Computed values

| formula | space group | method | result |
|---|---|---|---|
| cubic MgZrPd2 | Fm-3m | r2SCAN | unit cell volume 277.0 Å³; number of formula units Z 4 |
| tetragonal NiFeF6 | P4/m | r²SCAN+U | unit cell volume 104.3 Å³; number of atoms in the cell 8; volume per atom 13.04 Å³ |